DFT results

When Ni6InSi (No. 123) is calculated with r2SCAN (remark: metallic, and in good metals electrons carry most of the heat), the bulk/shear modulus ratio is 2.39, the speed of sound (longitudinal) is 5.89 km/s, the transverse acoustic velocity is 3.05 km/s, the Debye velocity is 3.42 km/s, the θ_Debye is 451 K and the glass limit of κ_lat is 1.3 W m-1 K-1. We ran r2SCAN+U on NaLiNi(PO4)F (P21/c) (at 600 K) and found that its κ_lat (a axis) is 1.4 W m-1 K-1, its κL along b is 1.6 W m-1 K-1 and its κL along c is 1.6 W m-1 K-1. We ran r2SCAN on Sn4GeSe6 (No. 12) and found that its calculated energy band gap is 0.00 eV. When LaY2Sb3 (No. 71) is calculated with r2SCAN+rVV10 (remark: metallic, and in good metals electrons carry most of the heat), the bulk/shear modulus ratio is 1.67, the speed of sound (longitudinal) is 4.31 km/s, the transverse acoustic velocity is 2.49 km/s, the Debye velocity is 2.77 km/s, the θ_Debye is 261 K and the glass limit of κ_lat is 0.52 W m-1 K-1. When the Ho_{Sc} defect in ScGa3N4 (No. 8) (defect formation energy minimized over growth conditions) is calculated with r2SCAN with HSE06 band edges, the formation energy ΔEf with the Fermi level at the center of the bandgap is 0.53 eV. When Ag2NCl3 (No. 12) is calculated with r2SCAN+rVV10, the E_hull is 36 meV per atom, the cohesive energy per atom is 3.02 eV atom⁻¹ and the mass density is 4.11 g cm⁻³. We ran r2SCAN on V2RuRh (No. 12) and found that its avg. Bader vol. (V) is 9.5 Å3, its avg. Bader vol. (Ru) is 17.4 Å3 and its avg. Bader vol. (Rh) is 17.5 Å3. When InCu3O2 (110) (No. 64) (11.4 Å thick film) is calculated with r2SCAN+rVV10, the surface electron affinity is 4.09 eV. When stannite Cu2ZnSiTe4 (ε_[110] = +1.5%, uniaxial) is calculated with r2SCAN, the lowest zone-centre optic mode frequency (negative when imaginary) is 57.07 cm⁻¹. We ran r2SCAN on Ta2RhPd6 (No. 12) and found that its reflectivity for light of wavelength 450 nm is 56 %, its reflectivity for light of wavelength 550 nm is 56 %, its reflectivity for light of wavelength 633 nm is 57 % and its reflectivity for light of wavelength 650 nm is 57 %. We ran BEEF-vdW on Hf2CuGa2 (100) (No. 127) (6.3 Å thick film) (remark: doubtful: it includes the strain energy of another functional's geometry) and found that its γ_surf is 1.92 J/m². When N on O's site in La2Ti2O7 (P21) (site 2a at 0.27 0.66 0.59) is calculated with r2SCAN with HSE06 band edges, the emission FWHM at 300 K for electron capture in charge state 0 is 0.63 eV. When BiInS (C2/m) is calculated with r2SCAN+rVV10, the mdh* is 1.7 m₀, the effective valence band density of states (300 K) is 5.3e+19 cm⁻³ and the energy spacing of the two uppermost valence bands is 0.15 eV. We ran r2SCAN+U on MgZn6V12O24 (P1) and found that its electron effective mass me* along the b direction is 27 m₀. When PbAcO2Br (I4mm) is calculated with r2SCAN+rVV10, the G is 24.5 GPa, the Young's modulus is 60.6 GPa, the Poisson's coefficient ν is 0.24, the mass density is 8.05 g cm⁻³, the K is 30.8 GPa and the universal anisotropy is 1.7. We ran r2SCAN shifted to the HSE06 gap on Na5Li3Cl8 (No. 166) and found that its optical absorption edge at 1 μm⁻¹ (direct transitions only) is 6.86 eV, its calculated absorption edge offset above Eg is 0.01 eV, its optical absorption edge at 10 μm⁻¹ (direct transitions only) is 7.43 eV, its direct contribution to the absorption coefficient at 589 nm is 0.00 per μm and its maximum theoretical PV efficiency for a 0.5-micrometer-thick absorber (direct absorption only) is 0.0 %. When the La_{Hf}–Cu_{i} pair in monoclinic HfO2 (No. 14) is calculated with HSE06 (remark: shallow levels aren't counted), the max. stable charge state is 2 e and the lowest charge at which the defect is stable is -2 e. When Ba2AgZn4Al3 (No. 115) is calculated with r2SCAN, the ħω_p is 4.18 eV, the rms band velocity at the Fermi level is 6.14 ×10⁵ m/s, the bulk resistivity × electron mean free path is 18.4 ×10⁻¹⁶ Ω m², the smallest intraband plasma frequency is 3.30 eV, the highest plasma frequency ωp in any direction is 4.55 eV and the ρλ along the most favorable axis is 15.4 ×10⁻¹⁶ Ω m². We ran r2SCAN + SOC on hole-type charge carriers in double perovskite La2ZnPtO6 and found that its Seebeck coefficient S at T = 900 K and doping concentration 1e+18 cm⁻³ is 745 μV K⁻¹, its Seebeck coefficient S at T = 900 K and doping concentration 1e+19 cm⁻³ is 547 μV K⁻¹, its Seebeck coefficient S at T = 900 K and doping concentration 1e+20 cm⁻³ is 349 μV K⁻¹ and its Seebeck coefficient S at T = 900 K and doping concentration 1e+21 cm⁻³ is 157 μV K⁻¹. When LaMgB12 (No. 123) is calculated with r2SCAN, the optical dielectric constant (real part, 633 nm) is 6.8 and the Im(ε) at 633 nm is 1.5. We ran HSE06+D3(BJ) on TiPtS4 (No. 164) and found that its lowest zone-centre optic mode frequency (negative when imaginary) is 46.68 cm⁻¹. We ran r2SCAN on HfZrP2 (P63mc) (remark: metallic, and in good metals electrons carry most of the heat) and found that its bulk/shear modulus ratio is 1.67, its speed of sound (longitudinal) is 5.94 km/s, its transverse acoustic velocity is 3.43 km/s, its Debye velocity is 3.80 km/s, its θ_Debye is 429 K and its glass limit of κ_lat is 1.0 W m-1 K-1. We ran HSE06 on NbCl4 (No. 12) and found that its calculated direct gap Eg^dir is 2.05 eV and its calculated E_gap with SO coupling is 2.01 eV. When TlCr5S8 (No. 12) is calculated with r2SCAN shifted to the HSE06 gap, the refractive index in the long-wavelength limit is 2.98, the ion-clamped dielectric constant is 8.87, the real part of the complex refractive index at 589 nm is 3.43, the long-wavelength birefringence is 0.139, the optical birefringence at 589 nm is 0.221 and the optical absorption edge at 1 μm⁻¹ (direct transitions only) is 2.35 eV. We ran r2SCAN on SrMn5P3 (Cmcm) and found that its avg. Bader charge (Sr) is 1.41 e, its avg. Bader charge (Mn) is 0.56 e and its avg. Bader charge (P) is -1.40 e. When WRu2Ni (P4/mmm) is calculated with MACE-MPA-0 (machine-learned potential), the K0 is 317 GPa. When BiScRuO6 (No. 163) is calculated with r2SCAN, the K0 is 122 GPa. We ran r2SCAN on Rb4RhO5 (No. 79) and found that its electron eff. mass (ab plane) is 20 m₀. When stannite Cu2CoGeS4 is calculated with r2SCAN, the stiffness matrix element C11 is 115 GPa, the stiffness matrix element C12 is 71.5 GPa, the stiffness matrix element C13 is 66.5 GPa, the stiffness matrix element C33 is 115 GPa, the stiffness matrix element C44 is 50.3 GPa and the stiffness matrix element C66 is 55.9 GPa. When BaAl2GeSi (P3m1) is calculated with r2SCAN, the optical dielectric constant (real part, 633 nm) is 14 and the Im(ε) at 633 nm is 8.5. When WInO4 (No. 88) is calculated with r2SCAN, the enthalpy of formation is -2.02 eV atom⁻¹. We ran RPA+ on HSE06's orbitals on tin interstitial migration in AlN (charge state 0) (remark: r2SCAN's barrier changed by +0.33 eV from the smaller supercell to the larger, so it may not be converged in the cell's size; r2SCAN's value in the smaller cell, where this and the later corrections are taken, differs from the larger cell's by 0.35 eV; this method missed its lab check) and found that its E_mig (within the (0 0 1) plane) is 1.42 eV.